DFT results

With r²SCAN, we obtain for In3AlN4 (C2/m) a unit cell volume of 372.3 Å³ and a number of formula units Z of 4.

With GGA-PBEsol, we obtain for Ti4IrAu (P4/mmm) a unit cell volume of 94.48 Å³ and a number of formula units Z of 1.

Calculations on Mg2Pd (I4/mcm) with PET-OMat-S (machine-learned potential) yield a volume of the unit cell (Z = 4) of 231.0 Å³.

With TM, we obtain for InAl5N4P2 (R3) a unit-cell volume (hexagonal axes) of 537.5 Å³, a number of formula units Z of 3 and a volume per atom of 14.93 Å³.

With PBE+D3(BJ), we obtain for aluminum nitride (AlN) a unit cell volume of 41.55 Å³, a number of formula units Z of 2 and a volume per atom of 10.39 Å³.

Calculations on CsGeBiI6 (P312) with mBEEF yield a unit cell volume (9 atoms) of 462.9 Å³.

With PET-OMat-S (machine-learned potential), we obtain for ordered In0.5Ga0.5Se (R-3m) a cell volume (hexagonal axes, 12 atoms) of 292.9 Å³.

With r²SCAN, we obtain for Sc4Pd4SnPb (P4/m) a unit cell volume (Z = 1) of 192.9 Å³ and a volume per atom of 19.29 Å³.

Calculations on In7P2As4Sb (R3m) with PET-OMAD-S+D3(BJ) (machine-learned potential) yield a cell volume V (hexagonal axes) of 1149 Å³ and a number of atoms in the cell of 42.

With r²SCAN, we obtain for CaNiPdGa2 (I-4m2) a unit cell volume (10 atoms) of 176.0 Å³.

With r²SCAN, we obtain for FeAs3 (P-1) a volume of the unit cell of 568.0 Å³, a number of atoms in the cell of 32 and a volume per atom of 17.75 Å³.

Calculations on Pb4P5N3 (R3) with GGA-PBEsol yield a unit cell volume (hexagonal axes) of 743.2 Å³ and a number of formula units Z of 3.